Calculated properties

r²SCAN+rVV10 gives GST225 (Ge2Sb2Te5) (Cm) an electrons per atom (filled shells, Ge 4s) of 1.8, a band centre from the Fermi level (filled shells, Ge 4s) of -7.49 eV, an electrons per atom (filled shells, Ge 4p) of 2.2, an electrons per atom (filled shells, Sb 5s) of 1.9, a band centre from the Fermi level (filled shells, Sb 5s) of -9.10 eV and an electrons per atom (filled shells, Sb 5p) of 2.8. r²SCAN+rVV10 gives C7H10CuO10 (P-1) an electrons per atom (filled shells, O 2p) of 4.7 and a band centre from the valence band top (filled shells, O 2p) of -4.27 eV. DFT (r2SCAN) gives Ca2YIn2 (Pnma) an electrons per atom (filled shells, Y 4d) of 2.0, a band centre from the Fermi level (filled shells, Y 4d) of -1.64 eV, an electrons per atom (filled shells, In 5s) of 1.4, a band centre from the Fermi level (filled shells, In 5s) of -5.40 eV, an electrons per atom (filled shells, In 5p) of 2.9 and a band centre from the Fermi level (filled shells, In 5p) of -1.51 eV. r²SCAN+rVV10 predicts that Na2AgCaBr5 (Cmc21) has an electrons per atom (filled shells, Ag 4d) of 9.9, a band centre from the valence band top (filled shells, Ag 4d) of -1.94 eV, an electrons per atom (filled shells, Br 4p) of 5.7 and a band centre from the valence band top (filled shells, Br 4p) of -1.94 eV. DFT (r2SCAN) predicts that Fe4CoSiB2 (I4/mcm) has an electrons per atom (filled shells, Fe 3d) of 6.8, a band centre from the Fermi level (filled shells, Fe 3d) of -3.03 eV, an electrons per atom (filled shells, Co 3d) of 7.8, a band centre from the Fermi level (filled shells, Co 3d) of -2.93 eV, an electrons per atom (filled shells, Si 3p) of 3.2 and a band centre from the Fermi level (filled shells, Si 3p) of -4.83 eV. r²SCAN+rVV10 gives La2EuGe2S8 (Cc) an electrons per atom (filled shells, Ge 4s) of 1.1, a band centre from the valence band top (filled shells, Ge 4s) of -11.84 eV, an electrons per atom (filled shells, Ge 4p) of 2.1, an electrons per atom (filled shells, S 3p) of 4.6 and a band centre from the valence band top (filled shells, S 3p) of -4.20 eV. r²SCAN+U+rVV10 predicts that Mn2AuBr8 (C2/m) has an electrons per atom (filled shells, Mn 3d) of 5.2, a band centre from the Fermi level (filled shells, Mn 3d) of -3.87 eV, an electrons per atom (filled shells, Au 5d) of 9.2, a band centre from the Fermi level (filled shells, Au 5d) of -4.55 eV, an electrons per atom (filled shells, Br 4p) of 5.4 and a band centre from the Fermi level (filled shells, Br 4p) of -2.31 eV. r²SCAN+rVV10 gives RbSnS4 (P21/c) an electrons per atom (filled shells, Rb 4p) of 6.0, a band centre from the valence band top (filled shells, Rb 4p) of -10.48 eV, an electrons per atom (filled shells, Sn 5s) of 1.2, a band centre from the valence band top (filled shells, Sn 5s) of -8.04 eV, an electrons per atom (filled shells, Sn 5p) of 2.0 and an electrons per atom (filled shells, S 3p) of 4.5.